Computed values

We ran HSE06 hybrid DFT on Cs2ThI6 (space group Fm-3m, No. 225) and found that its unit-cell volume is 1853 Å³, its number of atoms in the cell is 36 and its volume per atom is 51.46 Å³.
When LuCr6Ge6 (space group P6/mmm) is calculated with DFT (PBE), the cell volume V is 185.8 Å³ and the number of atoms in the cell is 13.
When IrAu2Zn5 (space group Fmmm, No. 69) is calculated with PET-OMAD-S (machine-learned potential), the cell volume is 459.7 Å³ and the number of formula units Z is 4.
We ran r2SCAN meta-GGA on Ba2NiCu2N2 (space group Cmce, No. 64) and found that its unit cell volume is 557.5 Å³ and its number of formula units Z is 4.
When HfZr3Si2Ge2 (space group Pm, No. 6) is calculated with PET-MAD-S 1.6 (machine-learned potential), the volume of the unit cell is 144.3 Å³ and the number of atoms in the cell is 8.
We ran r2SCAN meta-GGA on LaPd3H (space group Pm-3m, No. 221) and found that its unit cell volume (5 atoms) is 77.00 Å³ and its volume per atom is 15.40 Å³.
We ran DFT (PBEsol) on HfSi (space group Cmcm) and found that its conventional cell volume (Z = 4) is 133.0 Å³.
We ran MACE-MPA-0 (machine-learned potential) on K2ZrRuO6 (space group Fm-3m, No. 225) and found that its volume of the unit cell is 536.6 Å³ and its number of atoms in the cell is 40.
When Zr10MoW (space group P-1, No. 2) is calculated with PET-OMat-S (machine-learned potential), the conventional cell volume is 262.5 Å³ and the number of atoms in the cell is 12.
We ran DFT (PBEsol) on BaCa2NP (space group P4/mmm) and found that its unit cell volume (5 atoms) is 120.0 Å³ and its volume per atom is 23.99 Å³.
We ran r2SCAN+rVV10 on PbS (space group C2/c, No. 15) and found that its unit cell volume is 2132 Å³, its number of atoms in the cell is 80 and its volume per atom is 26.65 Å³.
We ran HSEsol on NaLiAl2Te4 (space group I-4) and found that its conventional cell volume (16 atoms) is 503.2 Å³ and its volume per atom is 31.45 Å³.
We ran SevenNet-0 (machine-learned potential) on Co2AgCu (space group Cm, No. 8) (remark: doubtful: it relaxed to a cell whose proportions differ from the given one's by over 8%) and found that its unit cell volume is 104.8 Å³, its number of atoms in the cell is 8 and its volume per atom is 13.10 Å³.
We ran HSE06 hybrid DFT on Cd5S2SeTe2 (space group Cm, No. 8) and found that its conventional cell volume (20 atoms) is 596.3 Å³.
We ran DFT (PBE) on titanite-type CaSi2O5 (space group C2/c, No. 15) and found that its unit cell volume (32 atoms) is 331.5 Å³ and its volume per atom is 10.36 Å³.
When Ba3ZrTi2O9 (space group Pmm2, No. 25) is calculated with rigid-ion Morse (force field) (remark: doubtful), the volume of the conventional unit cell (15 atoms) is 203.0 Å³ and the volume per atom is 13.54 Å³.
When Sr2PdSe3 (space group Immm, No. 71) is calculated with DFT (PBEsol), the unit-cell volume is 315.2 Å³ and the number of formula units Z is 2.
When Sc6Se2Te7 (space group C2/m, No. 12) is calculated with rev-vdW-DF2, the cell volume V (Z = 2) is 857.6 Å³.
When NbNi5Zn2 (space group I4/mmm, No. 139) is calculated with r2SCAN meta-GGA, the unit-cell volume (16 atoms) is 189.1 Å³ and the volume per atom is 11.82 Å³.
We ran r2SCAN meta-GGA on MgCd3Se3S (space group R3m, No. 160) and found that its unit-cell volume (hexagonal axes) is 654.2 Å³ and its number of atoms in the cell is 24.
We ran rev-vdW-DF2 on Ti3S2Se4 (space group P3m1, No. 156) and found that its cell volume is 185.3 Å³ and its number of atoms in the cell is 9.
We ran SevenNet-l3i5 (machine-learned potential) on HfTi3Ni4Ga2Bi2 (space group C2, No. 5) and found that its volume of the unit cell is 426.9 Å³ and its number of formula units Z is 2.
We ran r2SCAN+D3 on Ba3Bi2TeO9 (space group P-3c1, No. 165) and found that its unit-cell volume is 489.6 Å³ and its number of atoms in the cell is 30.
When Hf2Zr4B3C (space group C2, No. 5) is calculated with TM, the unit-cell volume (Z = 2) is 324.6 Å³.
We ran PET-OMat-S (machine-learned potential) on Mo2BGe (space group P63/mmc, No. 194) and found that its cell volume (8 atoms) is 109.5 Å³ and its volume per atom is 13.69 Å³.
When ThInSnSb (space group P21/m) is calculated with r2SCAN meta-GGA, the unit-cell volume is 230.4 Å³ and the number of formula units Z is 2.
When Zn5Se2Te3 (space group I-4m2) is calculated with Stillinger-Weber (force field), the unit cell volume is 523.0 Å³ and the number of formula units Z is 2.
When Al3B5As8 (space group P3m1, No. 156) is calculated with PBE+D3(BJ), the volume of the conventional unit cell (Z = 1) is 262.6 Å³.
We ran DFT (PBEsol) on LaPd2Sb2 (space group P4/nmm, No. 129) and found that its cell volume is 222.7 Å³ and its number of formula units Z is 2.
When Sr2ZnGa4Ge3 (space group P-4m2, No. 115) is calculated with r2SCAN meta-GGA, the unit cell volume (Z = 1) is 214.0 Å³.
When Ge2Ga2Se5 (space group P-3m1, No. 164) is calculated with DFT-LDA, the cell volume is 186.7 Å³ and the number of atoms in the cell is 9.
We ran DFT (PBEsol) on BaAl2TiO6 (space group P4/mmm, No. 123) and found that its volume of the unit cell is 102.8 Å³ and its number of formula units Z is 1.